{"compound": "La3Cu2Al3", "space_group": "Cmcm", "method": "r2SCAN meta-GGA", "absorption of a small sphere in water (400 to 700 nm) [μm²/μm³]": 16, "absorption of a small sphere in water (700 to 1350 nm) [μm²/μm³]": 4.6}
{"compound": "potassium lithium plutonium oxide K₄LiPu₃O₁₂", "space_group": "P1", "method": "r2SCAN+U", "volume [Å³ per atom]": 15}
{"compound": "intermetallic Y₂CoRu(110) surface", "space_group": "Fm3̄m", "method": "r2SCAN meta-GGA", "surface energy [J/m²]": 1.5}
{"compound": "ScInGaCrO6", "space_group": "R3", "method": "AM05", "largest spin moment on one atom [μB]": 2.755}
{"compound": "hafnium tin oxide Hf₂Sn₂O", "space_group": "P3̄m1", "method": "DFT-LDA", "formation energy [eV per atom]": -1.1}
{"compound": "copper nickel titanium oxide Cu₂NiTiO₄", "space_group": "C2/c", "system": "double counting: following, bands: r2scan, kelvin: 600, wavelength: 633", "method": "r2SCAN+DMFT at 600 K with no U on the anions, paramagnetic, at long wavelengths", "long-wave refractive index by DMFT": 2.59}
{"compound": "Cu₂MgSiTe₄", "space_group": "I4̄2m", "method": "r2SCAN+rVV10 and r2SCAN", "electron Frohlich coupling": 0.181, "electron polaron binding [meV]": 5.9, "electron polaron mass [m_e]": 0.36, "hole Frohlich coupling": 0.229, "hole polaron binding [meV]": 7.5, "hole polaron mass [m_e]": 0.52}
{"compound": "O₁₄P₄SrV₂", "space_group": "P1̄", "method": "r2SCAN+U", "hole mass (at 41° from the normal to the ab plane) [m_e]": 4.6, "hole mass (at 35° from a) [m_e]": 27}
{"compound": "B31 NiSi", "method": "r2SCAN meta-GGA", "reflectance (450 nm) [%]": 46, "reflectance (550 nm) [%]": 51, "reflectance (633 nm) [%]": 49, "reflectance (650 nm) [%]": 49}
{"compound": "yttrium manganese selenide Y₂MnSe₄", "space_group": "Fd3̄m", "system": "(110) facet, terminated by a half layer of YSe₂, with YMnSe₂ beneath, from the bulk band edges", "method": "r2SCAN+rVV10", "surface electron affinity [eV]": 4.8}
{"compound": "yttrium silver selenide YAg₃Se₃", "space_group": "P1", "method": "r2SCAN+rVV10", "net magnetic moment [μB per atom]": 0.0}
{"compound": "yttrium copper lithium carbide Y₂CuLiC", "space_group": "P4/mmm", "method": "BEEF-vdW", "density of states within about 0.4 eV of the Fermi level [states/eV per atom]": 0.789}
{"compound": "Cd2Zn3Se2Te3", "space_group": "Cm", "system": "(010) surface, 8.6 Å film", "method": "r2SCAN+D3(BJ)", "surface electron affinity [eV]": 3.7}
{"compound": "mercury zinc nickel fluoride HgZnNiF₆", "space_group": "P3̄1c", "method": "r2SCAN+U", "gap slope with pressure [meV/GPa]": 20.9, "theoretical gap slope with log volume [eV]": -1.80, "theoretical least direct gap slope with log volume [eV]": -1.84, "log moment slope with log volume": -0.01, "hydrostatic bulk modulus [GPa]": 86.1}
{"compound": "barium yttrium fluoride Ba₂YF₇", "space_group": "P2₁/c", "method": "r2SCAN shifted to the HSE06 gap", "onset of direct absorption at 1 per μm [eV]": 9.30, "theoretical onset above band gap [eV]": 0.09, "onset of direct absorption at 10 per μm [eV]": 10.12, "direct absorption at 589 nm [per μm]": 0.00, "efficiency of an ideal solar cell 0.5 μm thick by direct absorption [%]": 0.0}
{"compound": "MnO₆TeZn₂", "space_group": "C2/c", "system": "at a temperature of 600 K", "method": "r2SCAN+U", "lattice thermal conductivity [W/(m K)]": 4.3, "isotopically pure lattice thermal conductivity [W/(m K)]": 4.4, "lattice thermal conductivity in 100 nm grains [W/(m K)]": 2.9, "lattice thermal diffusivity [mm²/s]": 1.3, "isochoric heat capacity [MJ/(m³ K)]": 3.24, "heat capacity weighted anharmonic linewidth percent of frequency": 4.2}
{"compound": "K2SmMoO4(PO4)", "space_group": "Ibca", "method": "r2SCAN meta-GGA", "remark": "4f levels left out", "energy above hull [meV/atom]": 0.0, "density [g/cm³]": 3.76}
{"compound": "scandium iron silicide Sc₃FeSi₃", "space_group": "C2/m", "method": "r2SCAN meta-GGA", "nearest neighbours (Fe–Si) [Å]": 2.29, "nearest neighbours (Si–Si) [Å]": 2.44, "nearest neighbours (Sc–Si) [Å]": 2.74}
{"compound": "tin iridium selenide SnIrSe", "space_group": "P2₁/c", "method": "r2SCAN meta-GGA", "rms displacement along one axis at 298 K (Sn) [Å]": 0.067, "rms displacement along one axis at 298 K (Ir) [Å]": 0.057, "rms displacement along one axis at 298 K (Se) [Å]": 0.064}
{"compound": "Be₄O₇Te", "space_group": "F4̄3m", "system": "electrons", "method": "HSE06+SOC", "Seebeck coefficient at 900 K (doping 1e+18 per cm³) [μV/K]": -496, "Seebeck coefficient at 900 K (doping 1e+19 per cm³) [μV/K]": -301, "Seebeck coefficient at 900 K (doping 1e+20 per cm³) [μV/K]": -127}
{"compound": "cesium silver yttrium bromide Cs₂AgYBr₆", "space_group": "Fm3̄m", "method": "r2SCAN+rVV10", "energy above hull [meV/atom]": 0.0, "cohesive energy [eV/atom]": 3.62, "density [g/cm³]": 4.51}
{"compound": "Ba2Pd3InGa4", "space_group": "P-4m2", "method": "r2SCAN meta-GGA", "remark": "metallic, and in good metals electrons carry most of the heat", "bulk over shear modulus": 5.14, "longitudinal sound speed [km/s]": 3.43, "transverse sound speed [km/s]": 1.35, "mean sound speed [km/s]": 1.53, "Debye temperature [K]": 162, "minimum lattice thermal conductivity [W/(m K)]": 0.43}
{"compound": "Sr3In4Pb", "space_group": "Cmcm", "system": "electrons", "method": "HSE06+SOC", "Seebeck coefficient at 900 K (doping 1e+18 per cm³) [μV/K]": 4, "Seebeck coefficient at 900 K (doping 1e+19 per cm³) [μV/K]": 4, "Seebeck coefficient at 900 K (doping 1e+20 per cm³) [μV/K]": 2, "Seebeck coefficient at 900 K (doping 1e+21 per cm³) [μV/K]": -18}
{"compound": "Ge₂NbSb₂V", "space_group": "P4mm", "method": "r2SCAN meta-GGA", "density of states within about 0.4 eV of the Fermi level [states/eV per atom]": 0.272}
{"compound": "cubic Li (110) deposited on cubic Ta (110)", "method": "r2SCAN+rVV10", "work of separation [J/m²]": 2.02, "shortest distance across [Å]": 2.84, "contact potential [eV]": -1.74}
{"compound": "orthorhombic HfSi (001) deposited on cubic Cu (111), coincidence cell 2", "method": "r2SCAN+rVV10", "work of separation [J/m²]": 3.15, "shortest distance across [Å]": 2.26, "contact potential [eV]": -1.15}
{"compound": "BaO₈P₂Pt", "space_group": "C2/m", "system": "holes", "method": "HSE06+SOC", "Seebeck coefficient at 300 K (doping 1e+18 per cm³) [μV/K]": 679, "Seebeck coefficient at 300 K (doping 1e+19 per cm³) [μV/K]": 480, "Seebeck coefficient at 300 K (doping 1e+20 per cm³) [μV/K]": 282, "Seebeck coefficient at 300 K (doping 1e+21 per cm³) [μV/K]": 92}
{"compound": "titanium iron platinum antimonide Ti₂FePtSb₂", "space_group": "I4̄2d", "system": "Ge at the Sb position (Ge_Sb), under the most favorable growth conditions for the defect", "method": "r2SCAN with HSE06 band edges", "formation energy with Fermi level at valence band top (charge 0) [eV]": 0.89, "formation energy with Fermi level at valence band top (charge -1) [eV]": 1.04}
{"compound": "intermetallic MnCo₄Ga₃", "space_group": "R3̄m", "system": "under biaxial strain of -1.2% in the (0001) plane", "method": "SevenNet-0 (machine-learned potential)", "remark": "without LO-TO splitting", "highest zone-center phonon frequency [cm⁻¹]": 228}
{"compound": "barium yttrium indium selenide Ba₂YInSe₅", "space_group": "Cmc2₁", "method": "r2SCAN and r2SCAN+rVV10", "static dielectric constant": 13}
{"compound": "manganese aluminum carbide Mn₂₂AlC₆", "space_group": "Fm3̄m", "method": "r2SCAN meta-GGA", "mean Bader charge (Mn) [e]": 0.35, "mean Bader charge (Al) [e]": 1.30, "mean Bader charge (C) [e]": -1.50}
{"compound": "francium rubidium iodide FrRb₂I₃", "space_group": "P3̄m1", "method": "r2SCAN+rVV10 shifted to the HSE06 gap", "refractive index at 589 nm (across c)": 1.74, "refractive index at 589 nm (along c)": 1.75}